First-principles data

According to DFT-r2SCAN, SrZnOS in Cmc21 has a powder SHG coefficient of 1.00 pm/V, a largest second-harmonic generation d coefficient for all-parallel polarisations of 2.24 pm/V and a Miller's delta of 0.029 pm/V.
According to DFT-r2SCAN, Zn₂VN₃ in Cmc2₁ has a powder SHG coefficient of 30.0 pm/V, a largest second-harmonic generation d coefficient for all-parallel polarisations of 62.8 pm/V and a Miller's delta of 0.085 pm/V.
At the DFT-r2SCAN level, Sr₇CaPd₂O₁₂ in R32 shows a powder SHG coefficient of 0.39 pm/V, a largest second-harmonic generation d coefficient for all-parallel polarisations of 0.57 pm/V and a Miller's delta of 0.009 pm/V.
According to DFT-r2SCAN, Ca₃C₃Se in P6̄m2 has a powder SHG coefficient of 4.45 pm/V, a largest second-harmonic generation d coefficient for all-parallel polarisations of 6.45 pm/V and a Miller's delta of 0.060 pm/V.
According to DFT-r2SCAN, BaSi₆N₈ in Imm2 has a powder SHG coefficient of 2.08 pm/V, a largest second-harmonic generation d coefficient for all-parallel polarisations of 5.11 pm/V and a Miller's delta of 0.052 pm/V.
According to DFT-r2SCAN, ferroelectric CsH₂PO₄ has a powder SHG coefficient of 0.19 pm/V, a largest second-harmonic generation d coefficient for all-parallel polarisations of 0.32 pm/V and a Miller's delta of 0.083 pm/V.
According to DFT-r2SCAN, K₂TiF₆ in P6₃mc has a powder SHG coefficient of 0.08 pm/V, a largest second-harmonic generation d coefficient for all-parallel polarisations of 0.09 pm/V and a Miller's delta of 0.046 pm/V.
At the DFT-r2SCAN level, TaSb₃O₈ in Pc shows a powder SHG coefficient of 2.19 pm/V, a largest second-harmonic generation d coefficient for all-parallel polarisations of 3.35 pm/V and a Miller's delta of 0.034 pm/V.
At the DFT-r2SCAN level, ordered Mg₀.₂₅Cd₀.₇₅S in P4̄3m shows a powder SHG coefficient of 7.92 pm/V, a largest second-harmonic generation d coefficient for all-parallel polarisations of 10.8 pm/V, a RI of 2.224 and a Miller's delta of 0.129 pm/V.
According to DFT-r2SCAN, SrGeS₂ in Pm has a powder SHG coefficient of 155 pm/V, a largest second-harmonic generation d coefficient for all-parallel polarisations of 277 pm/V and a Miller's delta of 0.467 pm/V.
At the DFT-r2SCAN level, tugtupite (Na₄BeAlSi₄O₁₂Cl) shows a powder SHG coefficient of 0.32 pm/V, a largest second-harmonic generation d coefficient for all-parallel polarisations of 0.44 pm/V and a Miller's delta of 0.166 pm/V.
At the DFT-r2SCAN level, β-HgB₄O₇ shows a powder SHG coefficient of 5.47 pm/V, a largest second-harmonic generation d coefficient for all-parallel polarisations of 7.09 pm/V and a Miller's delta of 0.207 pm/V.
According to DFT-r2SCAN, La(HCO₂)₃ in R3m has a powder SHG coefficient of 1.55 pm/V, a largest second-harmonic generation d coefficient for all-parallel polarisations of 2.18 pm/V and a Miller's delta of 0.223 pm/V.
According to DFT-r2SCAN, PbB5O7F3 in Cmc21 has a powder SHG coefficient of 1.35 pm/V, a largest second-harmonic generation d coefficient for all-parallel polarisations of 2.08 pm/V and a Miller's delta of 0.307 pm/V.
According to DFT-r2SCAN, Al₂SiS in I4̄2d has a powder SHG coefficient of 25.9 pm/V, a largest second-harmonic generation d coefficient for all-parallel polarisations of 35.4 pm/V and a Miller's delta of 0.057 pm/V.
According to DFT-r2SCAN, LaCoTeO₆ in P312 has a powder SHG coefficient of 2.79 pm/V, a largest second-harmonic generation d coefficient for all-parallel polarisations of 4.04 pm/V and a Miller's delta of 0.068 pm/V.
At the DFT-r2SCAN level, ZnInAlTe₂Se₂ in P1 shows a powder SHG coefficient of 41.4 pm/V, a largest second-harmonic generation d coefficient for all-parallel polarisations of 63.4 pm/V and a Miller's delta of 0.164 pm/V.
At the DFT-r2SCAN level, Ba₂OS in Pmn2₁ shows a powder SHG coefficient of 5.58 pm/V, a largest second-harmonic generation d coefficient for all-parallel polarisations of 12.9 pm/V and a Miller's delta of 0.159 pm/V.
At the DFT-r2SCAN level, CaZn₃F₈ in Cm shows a powder SHG coefficient of 0.15 pm/V, a largest second-harmonic generation d coefficient for all-parallel polarisations of 0.22 pm/V and a Miller's delta of 0.078 pm/V.
According to DFT-r2SCAN, BaAu₂SiSe₄ in I222 has a powder SHG coefficient of 10.7 pm/V, a largest second-harmonic generation d coefficient for all-parallel polarisations of 14.7 pm/V and a Miller's delta of 0.054 pm/V.
According to DFT-r2SCAN, tetragonal SnF₂ has a powder SHG coefficient of 0.00 pm/V and a largest second-harmonic generation d coefficient for all-parallel polarisations of 0.00 pm/V.
At the DFT-r2SCAN level, Bi5Nb3O15 in Pnc2 shows a powder SHG coefficient of 5.16 pm/V, a largest second-harmonic generation d coefficient for all-parallel polarisations of 9.72 pm/V and a Miller's delta of 0.053 pm/V.
At the DFT-r2SCAN level, Ho₃TaO₇ in C222₁ shows a powder SHG coefficient of 0.16 pm/V, a largest second-harmonic generation d coefficient for all-parallel polarisations of 0.22 pm/V and a Miller's delta of 0.005 pm/V.
According to DFT-r2SCAN, Ga₃BN₄ in Cm has a powder SHG coefficient of 2.35 pm/V, a largest second-harmonic generation d coefficient for all-parallel polarisations of 4.97 pm/V and a Miller's delta of 0.028 pm/V.